Simulation summary

Calculations on CaZnP [C2/m] with DFT (LDA) yield a volume of the unit cell (Z = 4) of 237.5 Å³.

With DFT-PBE, we obtain for cubic Cs2RbBiF6 [Fm-3m] a volume of the unit cell of 996.4 Å³ and a number of atoms in the cell of 40.

Calculations on tetragonal ReAlSn [P4/nmm] with DFT-r2SCAN yield a volume of the unit cell of 99.92 Å³ and a number of atoms in the cell of 6.

Calculations on orthorhombic Sn2WTeS8 [Pmm2] with DFT (LDA) (remark: doubtful: the cells may differ in a second way, such as a distortion that only some of them made, so their differences needn't come from the stated change) yield a volume of the unit cell (12 atoms) of 261.5 Å³.

With DFT-PBEsol, we obtain for rhombohedral Hg4Mg3Se2Te5 [R3m] a volume of the unit cell (hexagonal axes) of 1353 Å³ and a number of formula units Z of 3.

With DFT-PBEsol, we obtain for tetragonal LaBiScAlO6 [P42/m] a volume of the unit cell of 235.8 Å³ and a number of atoms in the cell of 20.

Calculations on tetragonal Ba3ZrHf2O9 [P4/mmm] with DFT-PBEsol yield a volume of the unit cell (Z = 1) of 215.7 Å³ and a volume per atom of 14.38 Å³.

Calculations on rhombohedral Li2NbOsO6 [R3] with DFT-PBE yield a volume of the unit cell (hexagonal axes) of 318.9 Å³ and a number of formula units Z of 3.

With DFT-PBEsol, we obtain for AlB2-type ZrB2 [P6/mmm] a volume of the unit cell of 30.27 Å³ and a number of formula units Z of 1.

Calculations on orthorhombic PtNiGe2 [Pmc21] with PET-MAD-S 1.6 (machine-learned potential) yield a volume of the unit cell of 118.8 Å³ and a number of formula units Z of 2.

With DFT-r2SCAN, we obtain for tetragonal CsLiTa2O6 [P4/mmm] a volume of the unit cell of 130.6 Å³ and a number of atoms in the cell of 10.

Calculations on tetragonal EuGd2S4 [I-42d] with PBE+U yield a volume of the unit cell of 625.5 Å³ and a number of atoms in the cell of 28.

With DFT (LDA), we obtain for trigonal Mg3Pd4Al2 [P-3m1] a volume of the unit cell of 132.7 Å³, a number of formula units Z of 1 and a volume per atom of 14.74 Å³.

With r²SCAN+rVV10, we obtain for Cs2Tl5SbF10 [Cm] a volume of the unit cell (Z = 2) of 792.7 Å³.

With PET-OMat-S (machine-learned potential), we obtain for orthorhombic Sc2Sb2Se3Te3 [Imm2] a volume of the unit cell (20 atoms) of 564.7 Å³.

With DFT-PBEsol, we obtain for defect chalcopyrite HgGa2S4 a volume of the unit cell (Z = 2) of 310.6 Å³.

Calculations on trigonal Na2TiF6 [P-31c] with DFT-r2SCAN yield a volume of the unit cell of 242.1 Å³ and a number of formula units Z of 2.

With DFT-HSE06, we obtain for Al5P2As3 [I-4m2] a volume of the unit cell of 438.7 Å³ and a number of formula units Z of 2.

With DFT-PBE, we obtain for hexagonal Y10NiIn3 [P63/mmc] a volume of the unit cell (28 atoms) of 803.0 Å³.

Calculations on InAl5P4Sb2 [P3m1] with rMS-RPBEl yield a volume of the unit cell of 292.9 Å³, a number of atoms in the cell of 12 and a volume per atom of 24.41 Å³.

Calculations on CsRb2AsO4 [I-42m] with vdW-DF-cx yield a volume of the unit cell (Z = 2) of 351.7 Å³ and a volume per atom of 21.98 Å³.

Calculations on rhombohedral In2GaAl2As5 [R3m] with DFT-r2SCAN yield a volume of the unit cell (hexagonal axes) of 750.7 Å³ and a number of formula units Z of 3.

With DFT-r2SCAN, we obtain for monoclinic Sc2Zr2N3 [C2/m] a volume of the unit cell of 189.6 Å³ and a number of atoms in the cell of 14.

Calculations on cubic Ba2CaUO6 [Fm-3m] with DFT-r2SCAN yield a volume of the unit cell (40 atoms) of 658.5 Å³.